| Compound | Space group | Functional | Remark | Directional harmonic mean hole mass ⟨1/m$_h$*⟩⁻¹ [m₀] |
|---|---|---|---|---|
| SrLiBiTe$_3$ | P2$_1$/m | DFT-PBEsol | - | 0.571 |
| RbPbP | P63mc | DFT-r2SCAN | - | 0.485 |
| LiGe2P3 | Cc | TASK | - | 0.323 |
| Cu$_2$CdSiS$_3$Te | Cm | DFT-PBEsol | doubtful | 0.718 |